hybrid DFT (HSE06) gives cupric molybdate (space group P2_1/c) a theoretical direct band gap of 3.77 eV.
DFT (r2SCAN) gives Sr6PbGeO2 (space group R32) a theoretical direct band gap of 0.27 eV.
r2SCAN+U gives Mg5CoO6 (space group C2/m) a theoretical direct band gap of 3.47 eV.
hybrid DFT (HSE06) gives Y2CoF8 (space group C2/m) a theoretical direct band gap of 5.10 eV.
DFT (r2SCAN) gives KNa2Cl3 (space group P-3m1) a theoretical direct band gap of 5.80 eV.
hybrid DFT (HSE06) predicts that Ba3PtZrSe4S2 (space group Cc) has a theoretical direct band gap of 2.36 eV.
hybrid DFT (HSE06) gives Rb2TeS4 (space group C2/m) a theoretical direct band gap of 2.46 eV.
hybrid DFT (HSE06) gives C9H14N4O4 (space group P21) a theoretical direct band gap of 4.66 eV and a theoretical energy gap including spin-orbit interaction of 4.61 eV.